Task: estimate the r2SCAN+rVV10 result for Ga2TeSeS (space group Cc).
Answer: mean Bader basin volume (Ga) 15.0 Å³, mean Bader basin volume (Te) 36.3 Å³, mean Bader basin volume (Se) 33.4 Å³ and mean Bader basin volume (S) 28.7 Å³

Task: estimate the r²SCAN result for Fr2Cd2O3 (space group C2/m).
Answer: mean Bader basin volume (Fr) 36.8 Å³, mean Bader basin volume (Cd) 17.3 Å³ and mean Bader basin volume (O) 16.7 Å³

Task: estimate the r²SCAN result for Sc3Pd4Zn4 (space group Immm).
Answer: mean Bader basin volume (Sc) 11.7 Å³, mean Bader basin volume (Pd) 23.3 Å³ and mean Bader basin volume (Zn) 15.2 Å³

Task: estimate the r²SCAN result for Mn2Cr13S20 (space group P-1).
Answer: mean Bader basin volume (Mn) 10.8 Å³, mean Bader basin volume (Cr) 9.8 Å³ and mean Bader basin volume (S) 22.4 Å³

Q: What does r²SCAN give for TiNiZn3 (space group Pm-3m)?
A: The mean Bader basin volume (Ti) is 10.8 Å³, the mean Bader basin volume (Ni) is 13.8 Å³ and the mean Bader basin volume (Zn) is 14.6 Å³.

Q: What does r2SCAN+rVV10 give for C8H4IO3Re (space group P2_12_12_1)?
A: The mean Bader basin volume (Re) is 16.3 Å³, the mean Bader basin volume (H) is 6.3 Å³, the mean Bader basin volume (C) is 11.1 Å³, the mean Bader basin volume (O) is 19.8 Å³ and the mean Bader basin volume (I) is 45.7 Å³.

Q: What does r²SCAN give for Ag2ZnGa (space group Imm2)?
A: The mean Bader basin volume (Ag) is 17.5 Å³, the mean Bader basin volume (Zn) is 14.1 Å³ and the mean Bader basin volume (Ga) is 15.8 Å³.

Task: estimate the r2SCAN+U result for SrAg3Co4O12 (space group Im-3).
Answer: mean Bader basin volume (Ag) 12.6 Å³, mean Bader basin volume (Sr) 13.7 Å³, mean Bader basin volume (Co) 7.3 Å³ and mean Bader basin volume (O) 10.3 Å³

Task: estimate the r²SCAN result for CsKNaH3 (space group P21/m).
Answer: mean Bader basin volume (Cs) 40.0 Å³, mean Bader basin volume (K) 23.9 Å³, mean Bader basin volume (Na) 10.8 Å³ and mean Bader basin volume (H) 19.6 Å³

Task: estimate the r²SCAN result for Hf2AuAl2 (space group P4/mbm).
Answer: mean Bader basin volume (Hf) 16.5 Å³, mean Bader basin volume (Au) 31.1 Å³ and mean Bader basin volume (Al) 12.6 Å³

Task: estimate the r²SCAN result for Y11Cu4In9 (space group Cmmm).
Answer: mean Bader basin volume (Y) 17.7 Å³, mean Bader basin volume (Cu) 23.0 Å³ and mean Bader basin volume (In) 32.7 Å³

Task: estimate the r²SCAN result for LiGe (space group I41/a).
Answer: mean Bader basin volume (Li) 3.8 Å³ and mean Bader basin volume (Ge) 30.3 Å³

Q: What does r²SCAN give for Ti4GaSb (space group P4/mcc)?
A: The mean Bader basin volume (Ti) is 14.7 Å³, the mean Bader basin volume (Ga) is 22.3 Å³ and the mean Bader basin volume (Sb) is 26.4 Å³.

Task: estimate the r²SCAN result for Ba4Ru3O10 (space group Cmce).
Answer: mean Bader basin volume (Ba) 22.8 Å³, mean Bader basin volume (Ru) 10.4 Å³ and mean Bader basin volume (O) 12.9 Å³

Task: estimate the r2SCAN+rVV10 result for C7H11NO4 (space group P2_1).
Answer: mean Bader basin volume (C) 6.8 Å³, mean Bader basin volume (H) 5.0 Å³, mean Bader basin volume (O) 15.9 Å³ and mean Bader basin volume (N) 10.9 Å³

Q: What does r²SCAN give for Sc5TiCo6 (space group Cmmm)?
A: The mean Bader basin volume (Sc) is 10.6 Å³, the mean Bader basin volume (Ti) is 10.8 Å³ and the mean Bader basin volume (Co) is 19.5 Å³.